{"formula": "HgCd₂S₃", "sg": "Cmc2₁, no. 36", "case": "In at the Cd position", "xc": "DD-RSH-CAM", "trap level E_t − E_v (+/0) [eV]": 2.04, "trap depth E_c − E_t (+/0) [eV]": 0.01}
{"formula": "RbCu₂VS₄", "sg": "Ama2, no. 40", "case": "vanadium-on-Cu antisite defect, crystallographic site 4b, atomic coordinates (0.25, 0.4, 0.25)", "xc": "r2SCAN with HSE06 band edges", "remark": "further charges may be stable", "trap level E_t − E_v (2+/+) [eV]": 0.01, "trap depth E_c − E_t (2+/+) [eV]": 2.14, "trap level E_t − E_v (+/0) [eV]": 0.88, "trap depth E_c − E_t (+/0) [eV]": 1.26, "trap level E_t − E_v (0/−) [eV]": 1.79, "trap depth E_c − E_t (0/−) [eV]": 0.36}
{"formula": "monoclinic HfO₂", "case": "Ca at the Hf position complexed with Sr at the Hf position", "xc": "r2SCAN", "remark": "the host may rearrange around Ca_Hf–Sr_Hf(-1); the host may rearrange around Ca_Hf–Sr_Hf(-2)", "trap level E_t − E_v (−/2−) [eV]": 0.36}
{"formula": "BiSiTe₃", "sg": "R3̄, no. 148", "case": "F at the Te position", "xc": "HSE06", "remark": "further charges may be stable", "trap level E_t − E_v (+/0) [eV]": 0.86, "trap depth E_c − E_t (+/0) [eV]": 0.38}
{"formula": "Be₂PN₃", "sg": "Cmc2₁, no. 36", "case": "Mn at the Be position", "xc": "r2SCAN with HSE06 band edges", "trap level E_t − E_v (+/0) [eV]": 2.32, "trap depth E_c − E_t (+/0) [eV]": 4.01, "trap level E_t − E_v (0/−) [eV]": 5.31, "trap depth E_c − E_t (0/−) [eV]": 1.01, "trap level E_t − E_v (−/2−) [eV]": 5.76, "trap depth E_c − E_t (−/2−) [eV]": 0.57}
{"formula": "Y₂Se₃", "sg": "Fddd, no. 70", "case": "Br at the Se position, 16e (0.37, 0.12, 0.12)", "xc": "HSE06", "trap level E_t − E_v (+/0) [eV]": 2.05, "trap depth E_c − E_t (+/0) [eV]": 0.03}
{"formula": "GaAl2As3", "sg": "Cc", "case": "Al vacancy, site 4a at 0.5 0.08 0.5", "xc": "r2SCAN with HSE06 band edges", "remark": "further charges may be stable", "trap level E_t − E_v (−/2−) [eV]": 0.78, "trap depth E_c − E_t (−/2−) [eV]": 1.30, "trap level E_t − E_v (2−/3−) [eV]": 1.30, "trap depth E_c − E_t (2−/3−) [eV]": 0.78}
{"formula": "Bi₃In₄S₁₀", "sg": "P1̄, no. 2", "case": "Bi vacancy defect, 2i site at (0.08, 0.25, 0.12)", "xc": "r2SCAN with HSE06 band edges", "remark": "further charges may be stable", "trap level E_t − E_v (3+/+) [eV]": 0.38, "trap depth E_c − E_t (3+/+) [eV]": 1.20, "trap level E_t − E_v (+/−) [eV]": 0.59, "trap depth E_c − E_t (+/−) [eV]": 0.99}
{"formula": "Ge₃O₄", "sg": "P4₂/mbc, no. 135", "case": "C at the O position, Wyckoff position 8h (0.1, 0.62, 0)", "xc": "DD-RSH-CAM", "remark": "further charges may be stable", "trap level E_t − E_v (0/−) [eV]": 1.35, "trap depth E_c − E_t (0/−) [eV]": 2.52, "trap level E_t − E_v (−/2−) [eV]": 1.86, "trap depth E_c − E_t (−/2−) [eV]": 2.01}
{"formula": "Ca3MgO4", "sg": "Cmmm", "case": "Ca vacancy, site 2a at 0 0 0", "xc": "HSE06", "remark": "further charges may be stable", "trap level E_t − E_v (2+/2−) [eV]": 0.71, "trap depth E_c − E_t (2+/2−) [eV]": 4.90}
{"formula": "Ti2Ir2BiAs", "sg": "Pm", "case": "Se on As's site, site 1b at 0.62 0.5 0.39", "xc": "r2SCAN with HSE06 band edges", "remark": "further charges may be stable", "trap level E_t − E_v (+/0) [eV]": 1.08, "trap depth E_c − E_t (+/0) [eV]": 0.16}
{"formula": "BiAl2Se4", "sg": "P4/nnc", "case": "Cl on Se's site", "xc": "HSE06", "trap level E_t − E_v (+/−) [eV]": 2.21, "trap depth E_c − E_t (+/−) [eV]": 0.81}
{"formula": "Cd4TeSe3", "sg": "Pmm2", "case": "F on Se's site, site 1d at 0.5 0.5 0.28", "xc": "r2SCAN+rVV10 with HSE06 band edges", "trap level E_t − E_v (+/0) [eV]": 1.27, "trap depth E_c − E_t (+/0) [eV]": 0.01}
{"formula": "δ-SrSiO₃", "case": "Cl at the O position, 2i site at (0.13, 0.6, 0.06)", "xc": "HSE06", "trap level E_t − E_v (+/−) [eV]": 4.96, "trap depth E_c − E_t (+/−) [eV]": 1.23}
{"formula": "zinc-blende GaAs", "sg": "F-43m", "case": "Si on As's site next to a vacancy of Ga", "xc": "r2SCAN", "remark": "Si_As–v_Ga(0) can rearrange into a lower defect; Si_As–v_Ga can rearrange into a lower defect", "trap level E_t − E_v (0/2−) [eV]": 0.29}
{"formula": "Ga₃AlN₄", "sg": "P4̄3m, no. 215", "case": "N-on-Ga antisite defect", "xc": "r2SCAN with HSE06 band edges", "trap level E_t − E_v (2+/+) [eV]": 0.88, "trap depth E_c − E_t (2+/+) [eV]": 2.75, "trap level E_t − E_v (+/0) [eV]": 2.16, "trap depth E_c − E_t (+/0) [eV]": 1.47, "trap level E_t − E_v (0/−) [eV]": 2.29, "trap depth E_c − E_t (0/−) [eV]": 1.34}
{"formula": "β-Ga2O3", "sg": "C2/m", "case": "vacancy of O next to interstitial H", "xc": "HSE06", "remark": "the atom fills the vacancy", "trap level E_t − E_v (3+/+) [eV]": 2.26, "trap depth E_c − E_t (3+/+) [eV]": 1.92}
{"formula": "α-Ge", "case": "Br at a substitutional site", "xc": "r2SCAN with HSE06 band edges", "remark": "further charges may be stable", "trap level E_t − E_v (2+/+) [eV]": 0.02, "trap depth E_c − E_t (2+/+) [eV]": 0.74, "trap level E_t − E_v (+/0) [eV]": 0.36, "trap depth E_c − E_t (+/0) [eV]": 0.41}
{"formula": "SnB2O3F2", "sg": "P31m", "case": "Sb on Sn's site", "xc": "HSE06", "remark": "further charges may be stable", "trap level E_t − E_v (+/0) [eV]": 3.53, "trap depth E_c − E_t (+/0) [eV]": 2.28, "trap level E_t − E_v (0/3−) [eV]": 4.31, "trap depth E_c − E_t (0/3−) [eV]": 1.49}
{"formula": "GaAl₃N₄", "sg": "Pm, no. 6", "case": "N vacancy defect, 1a (0.88, 0, 0.34)", "xc": "HSE06", "remark": "further charges may be stable", "trap level E_t − E_v (3+/2+) [eV]": 0.68, "trap depth E_c − E_t (3+/2+) [eV]": 4.25, "trap level E_t − E_v (2+/+) [eV]": 0.75, "trap depth E_c − E_t (2+/+) [eV]": 4.18, "trap level E_t − E_v (+/0) [eV]": 3.94, "trap depth E_c − E_t (+/0) [eV]": 0.99}
{"formula": "diamond cubic Si", "case": "Ga-vacancy complex", "xc": "HSE06", "trap level E_t − E_v (+/0) [eV]": 0.25, "trap depth E_c − E_t (+/0) [eV]": 0.89, "trap level E_t − E_v (0/−) [eV]": 0.64, "trap depth E_c − E_t (0/−) [eV]": 0.50}
{"formula": "In₄As₃P", "sg": "Pmm2, no. 25", "case": "Mg at the In position, crystallographic site 1b, atomic coordinates (0, 0.5, 0.02)", "xc": "r2SCAN+rVV10 with HSE06 band edges", "trap level E_t − E_v (0/−) [eV]": 0.02, "trap depth E_c − E_t (0/−) [eV]": 0.62}
{"formula": "MgCdSe₂", "sg": "R3m, no. 160", "case": "Cd vacancy defect", "xc": "r2SCAN+rVV10 with HSE06 band edges", "trap level E_t − E_v (−/2−) [eV]": 1.50, "trap depth E_c − E_t (−/2−) [eV]": 0.81}
{"formula": "α-Al₂O₃", "sg": "R3̄c, no. 167", "case": "C at the O position complexed with Zr at the Al position", "xc": "HSE06", "remark": "C_O–Zr_Al(+5) may not be converged; C_O–Zr_Al(+4) may not be converged; the host may rearrange around C_O–Zr_Al(+4); the host may rearrange around C_O–Zr_Al(+5)", "trap level E_t − E_v (5+/4+) [eV]": 1.28, "trap depth E_c − E_t (5+/4+) [eV]": 6.82}